Computed values

* CsSrFe₃O₆ [P2₁]: r2SCAN+U cell volume V (Z = 2) 396.9 Å³, volume per atom 18.04 Å³